[PBEsol] clinopyroxene MgGeO3 (C2/c): cell volume = 437.3 Å³, number of atoms in the cell = 40
[r2SCAN] Sr-Ni-Ga compound SrNi2Ga2 (Fddd): cell volume = 744.8 Å³, number of atoms in the cell = 40, volume per atom = 18.62 Å³
[r2SCAN+U] magnesium manganese fluoride (Mg2MnF6) (P4_2/mnm): cell volume (18 atoms) = 209.0 Å³
[PBEsol] Y-Zn-In compound YZnIn (P-6m2): cell volume = 65.47 Å³, number of formula units Z = 1
[r2SCAN] copper scandium sulfide (CuSc5S8) (F-43m): cell volume (56 atoms) = 1183 Å³, volume per atom = 21.13 Å³
[HSE06] MgCu2SiSe4 (I-42m): cell volume (16 atoms) = 355.8 Å³
[AM05] AlNbO4 (P-4m2): cell volume = 58.49 Å³, number of formula units Z = 1, volume per atom = 9.749 Å³
[r2SCAN] BaSeP2O8 (C2/m): cell volume = 332.1 Å³, number of formula units Z = 2, volume per atom = 13.84 Å³
[PET-MAD-S 1.6 (machine-learned potential)] SnPtS2Te2 (Imm2): cell volume (24 atoms) = 637.5 Å³, volume per atom = 26.56 Å³
[r2SCAN] W-Ru-Ni compound W2RuNi (I4/mmm): cell volume (Z = 2) = 111.2 Å³, volume per atom = 13.91 Å³
[r2SCAN+rVV10] Rb2CO3 (Pnma): cell volume (Z = 4) = 412.6 Å³
[PBE] AlB2-type TaB2 (P6/mmm): cell volume = 27.68 Å³, number of atoms in the cell = 3
[r2SCAN+U] cesium potassium iron fluoride (Cs2KFeF6) (P4/mmm): cell volume = 188.2 Å³, number of formula units Z = 1
[PET-MAD-S 1.6+D3(BJ) (machine-learned potential)] ZrSSe (P-3m1): cell volume = 144.2 Å³, number of formula units Z = 2
[PBE] V-Cr-Ga compound V3Cr2Ga6 (Pmmn): cell volume (22 atoms) = 316.6 Å³, volume per atom = 14.39 Å³
[PET-OMAD-S (machine-learned potential)] Mg-Ag-Zn compound MgAg2Zn (Fm-3m): cell volume (16 atoms) = 259.1 Å³
[r2SCAN] ZrAuZn2 (Cmcm): cell volume = 270.7 Å³, number of atoms in the cell = 16
[HSE06] Cd2Mg2TeS3 (Cm): cell volume = 421.4 Å³, number of formula units Z = 2
[r2SCAN] rhenium cobalt silicide (Re3CoSi4) (R3): cell volume (hexagonal axes) = 311.5 Å³, number of atoms in the cell = 24, volume per atom = 12.98 Å³
[PET-OMat-S (machine-learned potential)] Ni-Pd-Cd compound Ni2PdCd4 (I4/mmm): cell volume (Z = 2) = 235.5 Å³
[r2SCAN] Mg-Ru-Ir-Sn compound Mg3Ru2IrSn3 (P-62m): cell volume = 157.4 Å³, number of atoms in the cell = 9
[r2SCAN] Ru-Pt compound RuPt7 (Fm-3m): cell volume = 482.1 Å³, number of formula units Z = 4
[r2SCAN] Li-Os-Al compound LiOsAl2 (P4/mmm): cell volume = 56.00 Å³, number of formula units Z = 1
[SevenNet-l3i5 (machine-learned potential)] CaB12Si (P4/mmm): cell volume (14 atoms) = 141.9 Å³, volume per atom = 10.14 Å³
[PBEsol] Ga2In3B2N7 (R3m): cell volume (hexagonal axes) = 482.5 Å³, number of formula units Z = 3
[PBE] CeIr2Si (I41/amd): cell volume = 591.7 Å³, number of formula units Z = 8
[PBEsol] yttrium gold titanium oxide (YAuTi2O6) (Pmn2_1): cell volume (20 atoms) = 234.2 Å³
[r2SCAN] Y-Mg-Ni compound Y2MgNi2 (P4/mbm): cell volume = 202.0 Å³, number of atoms in the cell = 10
[r2SCAN+rVV10] Na3PaNp2Te6 (C2/m): cell volume (24 atoms) = 776.2 Å³, volume per atom = 32.34 Å³
[PET-MAD-S 1.6 (machine-learned potential)] Ga4P3As (Pmm2): cell volume = 166.7 Å³, number of formula units Z = 1, volume per atom = 20.84 Å³
[PBEsol] zirconium iron osmium boride (ZrFe2OsB2) (Cmmm): cell volume = 133.5 Å³, number of formula units Z = 2, volume per atom = 11.13 Å³
[r2SCAN+D3(BJ)] gallium aluminum arsenide (GaAl5As6) (Pmm2): cell volume = 271.6 Å³, number of formula units Z = 1